Simulation summary

Task: estimate the r²SCAN result for Sc4Mg3Ni (P4/mmm).
Answer: EFG Vzz (Ni) 0.16 ×10²¹ V/m², ηQ(Ni) 0.00, magnitude of the Ni quadrupole coupling constant 0.634 MHz and highest nuclear quadrupole resonance frequency of nickel 0.317 MHz

Q: What does r²SCAN give for the Sr-Ni-Ru-Ga compound SrNiRuGa2 (#119)?
A: The EFG Vzz (Sr) is -7.58 ×10²¹ V/m², the ηQ(Sr) is 0.00, the magnitude of the Sr quadrupole coupling constant is 55.9 MHz, the highest nuclear quadrupole resonance frequency of strontium is 9.32 MHz, the EFG Vzz (Ni) is 0.94 ×10²¹ V/m² and the ηQ(Ni) is 0.00.

Q: What does r²SCAN give for Yb4Mn2Sn5 (C2/m)?
A: The EFG Vzz (Mn) is 1.09 ×10²¹ V/m², the ηQ(Mn) is 0.65, the magnitude of the Mn quadrupole coupling constant is 8.73 MHz and the highest nuclear quadrupole resonance frequency of manganese is 2.45 MHz.

Task: estimate the r²SCAN result for niobium platinum boride (NbPtB) (#63).
Answer: EFG Vzz (Nb) 1.68 ×10²¹ V/m², ηQ(Nb) 0.11, magnitude of the Nb quadrupole coupling constant 13.0 MHz and highest nuclear quadrupole resonance frequency of niobium 2.17 MHz

Task: estimate the r2SCAN+rVV10 result for barium manganese selenide (BaMnSe3) (#15).
Answer: EFG Vzz (Ba) 8.09 ×10²¹ V/m², ηQ(Ba) 0.05, magnitude of the Ba quadrupole coupling constant 46.1 MHz, highest nuclear quadrupole resonance frequency of barium 23.1 MHz, EFG Vzz (Mn) -1.40 ×10²¹ V/m² and ηQ(Mn) 0.66

Q: What does r2SCAN+rVV10 give for C10H12Br4Cl2CuN2O (#2)?
A: The EFG Vzz (Cu) is -12.7 ×10²¹ V/m², the ηQ(Cu) is 0.12, the magnitude of the Cu quadrupole coupling constant is 67.6 MHz, the highest nuclear quadrupole resonance frequency of copper is 33.9 MHz, the EFG Vzz (O) is -14.2 ×10²¹ V/m² and the ηQ(O) is 0.82.

Task: estimate the r2SCAN+rVV10 result for CsZnAsTe3 (#11).
Answer: EFG Vzz (Cs) -5.27 ×10²¹ V/m², ηQ(Cs) 0.80, magnitude of the Cs quadrupole coupling constant 0.437 MHz, highest nuclear quadrupole resonance frequency of cesium 0.087 MHz, EFG Vzz (Zn) -0.94 ×10²¹ V/m² and ηQ(Zn) 0.45

Task: estimate the r2SCAN+rVV10 result for lead sulfide (PbS) (#186).
Answer: EFG Vzz (Pb) -4.14 ×10²¹ V/m², ηQ(Pb) 0.00, EFG Vzz (S) 1.68 ×10²¹ V/m², ηQ(S) 0.00, magnitude of the S quadrupole coupling constant 2.82 MHz and highest nuclear quadrupole resonance frequency of sulfur 1.41 MHz

Q: What does r²SCAN give for Rb2LiGdF6 (Fm-3m)?
A: The EFG Vzz (Rb) is 0.00 ×10²¹ V/m², the EFG Vzz (Li) is 0.00 ×10²¹ V/m², the EFG Vzz (Gd) is 0.00 ×10²¹ V/m², the EFG Vzz (F) is 1.06 ×10²¹ V/m² and the ηQ(F) is 0.00.

Task: estimate the r²SCAN result for the W-Rh compound WRh5 (#65).
Answer: EFG Vzz (W) 5.34 ×10²¹ V/m² and ηQ(W) 0.66

Q: What does r²SCAN give for the Y-Zn-Sn compound YZn2Sn (#123)?
A: The EFG Vzz (Y) is -1.09 ×10²¹ V/m², the ηQ(Y) is 0.00, the EFG Vzz (Zn) is 2.74 ×10²¹ V/m², the ηQ(Zn) is 0.33, the magnitude of the Zn quadrupole coupling constant is 8.07 MHz and the highest nuclear quadrupole resonance frequency of zinc is 2.37 MHz.

Task: estimate the r²SCAN result for V4GaGeN2 (#187).
Answer: EFG Vzz (Ga) -14.2 ×10²¹ V/m², ηQ(Ga) 0.00, magnitude of the Ga quadrupole coupling constant 58.8 MHz, highest nuclear quadrupole resonance frequency of gallium 29.4 MHz, EFG Vzz (Ge) -19.0 ×10²¹ V/m² and ηQ(Ge) 0.00